We ran PBEsol+DMFT on Nb2Pt2Se5Te3 [P3m1] and found that its Sommerfeld coefficient is 20.21 mJ/(mol K²).
When NiAl co-doped with Cu (2 of 10 Ni sites) and Sn (1 of 10 Al sites) is calculated with r2SCAN meta-GGA (remark: it fails the test of stability), the excess volume relative to the pure elements is -11.3 %, the Δ_fH is -0.520 eV/atom and the E(compound) − E(competing phases) is 0.057 eV/atom.
When CoB [Pnma] is calculated with r2SCAN, quasi-harmonic to first order, at constant pressure, with the electrons' part, if any, the C_P (r²SCAN, T = 300 K) is 36.6 J/(mol K). Experimentally, CoB (Pnma) has a heat capacity of 34.6 J/(mol K) (B27, 298 K).
We ran PBEsol+DMFT on Ti5Au7 [C2/m] and found that its Sommerfeld coefficient is 44.84 mJ/(mol K²).
When the La-Ni compound LaNi [Cmcm] is calculated with r2SCAN meta-GGA, the vibrational entropy at 50 K is 19.0 J/(mol K), the vibrational entropy at 100 K is 44.8 J/(mol K), the vibrational entropy at 200 K is 76.8 J/(mol K), the vibrational entropy at 298 K is 96.2 J/(mol K), the vibrational entropy at 600 K is 130.8 J/(mol K) and the vibrational entropy at 1000 K is 156.2 J/(mol K).
When GeO4V [I-4] is calculated with r2SCAN+U, the vibrational entropy at 50 K is 15.6 J/(mol K), the vibrational entropy at 100 K is 39.6 J/(mol K), the vibrational entropy at 200 K is 85.2 J/(mol K), the vibrational entropy at 298 K is 123.6 J/(mol K), the vibrational entropy at 600 K is 209.4 J/(mol K) and the vibrational entropy at 1000 K is 280.8 J/(mol K).
We ran PBEsol+DMFT on NbS2 (niobium sulfide) [R-3m] (at 1.5 GPa) and found that its Sommerfeld coefficient is 4.875 mJ/(mol K²). Experiment gives NbS2 (2H, P63/mmc) at ambient pressure a Sommerfeld coefficient of 18 mJ/(mol K²) (approximate value).
When MoO2 [Pnma] is calculated with r2SCAN, harmonic, the upper bound over lower bound of the lowest forbidden phonon frequency range (DFT-r2SCAN, 1 if there is none) is 1.06, the r2SCAN zero-point vibrational energy is 78.3 meV atom⁻¹ and the r2SCAN vibrational entropy at 298 K is 43.8 J/(mol K). In experiments on MoO2 (P21/c), the standard entropy is 46.3 J/(mol K) (298 K).
When ordered Rb0.5Na0.5N2 [I41/amd] is calculated with r2SCAN meta-GGA, the crystal binding energy relative to isolated atoms is 3.64 eV/atom, the total density of states (TDOS) at E_F is 0.34 per eV per atom, the γ_band is 2.43 mJ/(mol K²) and the mass density is 2.62 g/cc.
We ran r2SCAN meta-GGA on PtCu2Au [Cmmm] and found that its distance to the convex hull is 0.0 meV atom⁻¹, its crystal binding energy relative to isolated atoms is 4.36 eV/atom, its total density of states (TDOS) at E_F is 0.29 per eV per atom, its γ_band is 2.68 mJ/(mol K²), its mass density is 15.47 g/cc and its energy of formation including the spin-orbit interaction is -0.133 eV/atom.
We ran r2SCAN meta-GGA on As2P3SY6 [C2/m] and found that its distance to the convex hull is 5 meV atom⁻¹, its crystal binding energy relative to isolated atoms is 5.59 eV/atom, its total density of states (TDOS) at E_F is 0.16 per eV per atom, its γ_band is 4.4 mJ/(mol K²) and its mass density is 4.82 g/cc.
We ran r2SCAN+rVV10 on La2(C3H2O6)3·6H2O [R32] and found that its vibrational entropy at 50 K is 74 J/(mol K), its vibrational entropy at 100 K is 212 J/(mol K), its vibrational entropy at 200 K is 477 J/(mol K), its vibrational entropy at 298 K is 700 J/(mol K), its vibrational entropy at 600 K is 1251 J/(mol K) and its vibrational entropy at 1000 K is 1770 J/(mol K).
We ran r2SCAN+rVV10 on La2SiP [Cmcm] and found that its distance to the convex hull is 14 meV atom⁻¹, its crystal binding energy relative to isolated atoms is 5.51 eV/atom, its total density of states (TDOS) at E_F is 0.42 per eV per atom, its γ_band is 4.00 mJ/(mol K²) and its mass density is 5.16 g/cc.
We ran r2SCAN meta-GGA on the V-Al compound V13Al3 [Amm2] and found that its distance to the convex hull is 87 meV atom⁻¹, its crystal binding energy relative to isolated atoms is 4.59 eV/atom, its total density of states (TDOS) at E_F is 0.96 per eV per atom, its γ_band is 36.2 mJ/(mol K²) and its mass density is 5.58 g/cc.
We ran r2SCAN meta-GGA on CaCoOS [P63mc] and found that its Cv (T = 50 K) is 16.4 J/(mol K), its Cv (T = 100 K) is 42.8 J/(mol K), its Cv (T = 200 K) is 73.6 J/(mol K), its Cv (T = 298 K) is 86.0 J/(mol K), its Cv (T = 600 K) is 96.0 J/(mol K) and its Cv (T = 1000 K) is 98.4 J/(mol K).
When 2H-S2V is calculated with PBEsol+DMFT, the Sommerfeld coefficient is 11.865 mJ/(mol K²).
When Co5Ir [P4/mmm] (-1.5% biaxial strain in the (001) plane) is calculated with PBEsol+DMFT, the Sommerfeld coefficient is 62.82 mJ/(mol K²).
When the Zr-Ta-Pd compound ZrTaPd4 [Cmmm] is calculated with r2SCAN meta-GGA, the distance to the convex hull is 63 meV atom⁻¹, the crystal binding energy relative to isolated atoms is 5.63 eV/atom, the total density of states (TDOS) at E_F is 0.33 per eV per atom, the γ_band is 4.62 mJ/(mol K²), the mass density is 11.75 g/cc and the energy of formation including the spin-orbit interaction is -0.626 eV/atom.
When the Y-Ag-Al compound Y6Ag2Al [Immm] is calculated with r2SCAN meta-GGA, the distance to the convex hull is 41 meV atom⁻¹, the crystal binding energy relative to isolated atoms is 4.00 eV/atom, the total density of states (TDOS) at E_F is 0.88 per eV per atom, the γ_band is 18.63 mJ/(mol K²) and the mass density is 5.19 g/cc.
We ran PBEsol+DMFT on V4TaC5 [I4/m] and found that its Sommerfeld coefficient is 16.18 mJ/(mol K²).
When the Mo-Al-Cu compound MoAl3Cu2 [Imm2] is calculated with PBEsol+DMFT, the Sommerfeld coefficient is 5.040 mJ/(mol K²).
We ran PBEsol+DMFT on LaFe2Zn2C (lanthanum iron zinc carbide) [P4/mmm] and found that its Sommerfeld coefficient is 21.954 mJ/(mol K²).
When CLaMo2Si2Y [Cm] is calculated with r2SCAN meta-GGA, the distance to the convex hull is 16 meV atom⁻¹, the crystal binding energy relative to isolated atoms is 5.78 eV/atom, the total density of states (TDOS) at E_F is 0.22 per eV per atom, the γ_band is 3.64 mJ/(mol K²) and the mass density is 6.24 g/cc.
When YbAgGa2 [Pnma] is calculated with r2SCAN meta-GGA, the distance to the convex hull is 0.0 meV atom⁻¹, the crystal binding energy relative to isolated atoms is 3.15 eV/atom, the total density of states (TDOS) at E_F is 0.64 per eV per atom, the γ_band is 6.08 mJ/(mol K²), the mass density is 9.11 g/cc and the energy of formation including the spin-orbit interaction is -0.518 eV/atom.
When CaMg2BiAs (calcium magnesium bismuth arsenide) [P3m1] is calculated with DFT (PBEsol), the absolute entropy at 298.15 K is 179.05 J/(mol K).
When FrPaZrTe5 (francium protactinium zirconium telluride) [Pmma] is calculated with r2SCAN+rVV10, the total density of states (TDOS) at E_F is 0.19 per eV per atom, the γ_band is 3.52 mJ/(mol K²), the mass density is 6.97 g/cc and the energy of formation including the spin-orbit interaction is -1.115 eV/atom.
When Ca3LaFe4C4 (calcium lanthanum iron carbide) [I4mm] (-1.5% isotropic strain within the (100) plane) is calculated with PBEsol+DMFT, the Sommerfeld coefficient is 25.37 mJ/(mol K²).
We ran PBEsol+DMFT on VSb2 (vanadium antimonide) [I4/mcm] (-3% isotropic strain within the (110) plane) and found that its Sommerfeld coefficient is 8.586 mJ/(mol K²).
We ran r2SCAN+rVV10, harmonic, at constant volume on Cd4ZnTe5 [I-4] and found that its isochoric heat capacity at 298 K from r2SCAN harmonic lattice dynamics is 243 J/(mol K).
We ran r2SCAN meta-GGA on the Y-Co-In compound YCo2In5 [Immm] and found that its distance to the convex hull is 197 meV atom⁻¹, its crystal binding energy relative to isolated atoms is 3.27 eV/atom, its total density of states (TDOS) at E_F is 0.47 per eV per atom, its γ_band is 8.96 mJ/(mol K²) and its mass density is 7.71 g/cc.
When the Ca-Ta-Ni compound CaTaNi10 [Pmmm] is calculated with r2SCAN meta-GGA, the distance to the convex hull is 103 meV atom⁻¹, the crystal binding energy relative to isolated atoms is 4.76 eV/atom, the total density of states (TDOS) at E_F is 0.76 per eV per atom, the γ_band is 21.6 mJ/(mol K²), the mass density is 8.85 g/cc and the energy of formation including the spin-orbit interaction is -0.050 eV/atom.
We ran r2SCAN meta-GGA on La2Rh3ZnAs4 [P-4m2] and found that its distance to the convex hull is 73 meV atom⁻¹, its crystal binding energy relative to isolated atoms is 4.70 eV/atom, its total density of states (TDOS) at E_F is 0.38 per eV per atom, its γ_band is 8.9 mJ/(mol K²) and its mass density is 8.34 g/cc.